Simulation summary

La2ThB6C3 (R-3m), (0001) surface / the study of adsorption in HSE06+D4 (starting from r²SCAN's structures) / O* adsorption energy ΔE_ads (hybrid DFT, HSE06+D4): -2.649 eV